Calculated properties

- Sc2In [P63/mmc]: MACE-MPA-0 (machine-learned potential) cell volume V 140.0 Å³, number of atoms in the cell 6, volume per atom 23.33 Å³
- cesium cadmium tin chloride (Cs₂CdSnCl₆) [Fm3̄m]: WC cell volume V (Z = 4) 1250 Å³